Q: What does r2SCAN give for TmSc<sub>3</sub>B<sub>4</sub>O<sub>12</sub> [P-1]?
A: The electron DOS mass m<sub>de</sub> is 1.9 m_e, the conduction-band effective DOS at room temperature is 6.7e+19 per cm³, the energy separation to the next conduction band is 0.08 eV, the effective mass of holes is 2.7 m_e, the DOS effective mass m*<sub>DOS</sub> (holes) is 4.6 m_e and the effective density of states in the valence band at room temperature is 2.5e+20 per cm³.

Task: estimate the r2SCAN result for Hf<sub>2</sub>CN<sub>4</sub> [P-3m1].
Answer: electron DOS mass m<sub>de</sub> 1.8 m_e, conduction-band effective DOS at room temperature 5.9e+19 per cm³, energy separation to the next conduction band 1.14 eV, effective mass of holes 1.4 m_e, DOS effective mass m*<sub>DOS</sub> (holes) 4.1 m_e and effective density of states in the valence band at room temperature 2.1e+20 per cm³

Task: estimate the r2SCAN+rVV10 result for the sodium silver bismuth bromide Na<sub>2</sub>AgBiBr<sub>6</sub> [R3].
Answer: electron DOS mass m<sub>de</sub> 1.9 m_e, conduction-band effective DOS at room temperature 6.4e+19 per cm³, energy separation to the next conduction band 0.73 eV, effective mass of holes 1.0 m_e, DOS effective mass m*<sub>DOS</sub> (holes) 2.4 m_e and effective density of states in the valence band at room temperature 9.4e+19 per cm³

Q: What does r2SCAN give for Cd<sub>5</sub>B<sub>3</sub>O<sub>9</sub>F [Cm]?
A: The electron DOS mass m<sub>de</sub> is 0.39 m_e, the conduction-band effective DOS at room temperature is 6.1e+18 per cm³, the energy separation to the next conduction band is 2.59 eV, the effective mass of holes is 9.5 m_e, the DOS effective mass m*<sub>DOS</sub> (holes) is 14 m_e and the effective density of states in the valence band at room temperature is 1.4e+21 per cm³.

Q: What does r2SCAN give for MgSeO<sub>4</sub> [Pnma]?
A: The electron DOS mass m<sub>de</sub> is 0.55 m_e, the conduction-band effective DOS at room temperature is 1e+19 per cm³, the energy separation to the next conduction band is 1.14 eV, the effective mass of holes is 2.7 m_e, the DOS effective mass m*<sub>DOS</sub> (holes) is 4.5 m_e and the effective density of states in the valence band at room temperature is 2.4e+20 per cm³.

Task: estimate the r2SCAN+U result for ZnNiP2O7 [P21/c].
Answer: electron DOS mass m<sub>de</sub> 30 m_e, conduction-band effective DOS at room temperature 4e+21 per cm³, energy separation to the next conduction band of the same spin 0.00 eV, effective mass of holes 6.8 m_e, DOS effective mass m*<sub>DOS</sub> (holes) 5.7 m_e and effective density of states in the valence band at room temperature 3.5e+20 per cm³

Task: estimate the r2SCAN+rVV10 result for C<sub>16</sub>H<sub>24</sub>MnN<sub>6</sub>O<sub>10</sub>S<sub>4</sub> [P-1].
Answer: electron DOS mass m<sub>de</sub> 12 m_e, conduction-band effective DOS at room temperature 1e+21 per cm³, energy separation to the next conduction band of the same spin 0.00 eV, exchange splitting between the conduction band minima of the two spin channels 0.00 eV, DOS effective mass m*<sub>DOS</sub> (holes) 14 m_e and effective density of states in the valence band at room temperature 1.3e+21 per cm³

Task: estimate the r2SCAN+U result for the actinium cobalt tin oxide Ac<sub>2</sub>CoSnO<sub>6</sub> [C2/m].
Answer: electron DOS mass m<sub>de</sub> 0.89 m_e, conduction-band effective DOS at room temperature 2.1e+19 per cm³, energy separation to the next conduction band of the same spin 0.04 eV, effective mass of holes 1.0 m_e, DOS effective mass m*<sub>DOS</sub> (holes) 1.8 m_e and effective density of states in the valence band at room temperature 6.1e+19 per cm³

Task: estimate the r2SCAN result for Pr<sub>4</sub>Na<sub>5</sub>Si<sub>4</sub>O<sub>16</sub>F [I-4].
Answer: electron DOS mass m<sub>de</sub> 0.53 m_e, conduction-band effective DOS at room temperature 9.6e+18 per cm³, energy separation to the next conduction band 1.05 eV, effective mass of holes 14 m_e, DOS effective mass m*<sub>DOS</sub> (holes) 14 m_e and effective density of states in the valence band at room temperature 1.4e+21 per cm³

Task: estimate the r2SCAN result for YIn(PO4)2 [I-4m2].
Answer: electron DOS mass m<sub>de</sub> 0.54 m_e, conduction-band effective DOS at room temperature 1e+19 per cm³, energy separation to the next conduction band 3.24 eV, effective mass of holes 3.1 m_e, DOS effective mass m*<sub>DOS</sub> (holes) 4.4 m_e and effective density of states in the valence band at room temperature 2.3e+20 per cm³

Task: estimate the r2SCAN+rVV10 result for La<sub>4</sub>N<sub>2</sub>Te<sub>3</sub> [C2/m].
Answer: electron DOS mass m<sub>de</sub> 0.64 m_e, conduction-band effective DOS at room temperature 1.3e+19 per cm³, energy separation to the next conduction band 1.22 eV, effective mass of holes 0.99 m_e, DOS effective mass m*<sub>DOS</sub> (holes) 2.7 m_e and effective density of states in the valence band at room temperature 1.1e+20 per cm³

Task: estimate the r2SCAN result for BaSiO<sub>3</sub> [C2/c].
Answer: electron DOS mass m<sub>de</sub> 0.48 m_e, conduction-band effective DOS at room temperature 8.3e+18 per cm³, energy separation to the next conduction band 0.25 eV, effective mass of holes 25 m_e, DOS effective mass m*<sub>DOS</sub> (holes) 14 m_e and effective density of states in the valence band at room temperature 1.3e+21 per cm³